DFT results

Co3Fe2Ni (Cmmm, no. 65) by r²SCAN -> magnetisation 2.07 T, spin polarisation at Fermi level -55 %
K2CuCrS4 (Fddd) by r2SCAN+rVV10 -> magnetisation 0.062 T, spin polarisation at Fermi level 100 %
Th3P4-type Sb4U3 by r2SCAN+rVV10 -> magnetisation 0.14 T, spin polarisation at Fermi level 5 % [experiment: saturation moment per atom 0.669 μB (Th3P4 type)]
Br2CeGdSi2 (P3m1, no. 156) by r2SCAN+rVV10 -> magnetisation 0.45 T, spin polarisation at Fermi level -17 %
Y8CoAg2 (Cm) by r²SCAN -> magnetisation 0.030 T, spin polarisation at Fermi level -4 %
Ge2MoO6 (C2/c, no. 15) by r2SCAN+U -> magnetisation 0.20 T
La6NiPt2 (P2_1/c, no. 14) by r²SCAN -> magnetisation 0.027 T, spin polarisation at Fermi level -6 %
AgCl6NaNp (P-31c, no. 163) by r2SCAN+rVV10 -> magnetisation 0.15 T
CeF6La (Amm2, no. 38) by r2SCAN+U -> magnetisation 0.11 T
Pd4Pt3Zn (C2/m) by r²SCAN -> magnetisation 0.10 T, spin polarisation at Fermi level -29 %
AgF9Rb3Zn2 (P-3m1, no. 164) by r²SCAN -> magnetisation 0.053 T, spin polarisation at Fermi level -100 %
Bi4Eu3Li4 (Immm, no. 71) by r2SCAN+rVV10 -> magnetisation 0.85 T, spin polarisation at Fermi level 79 %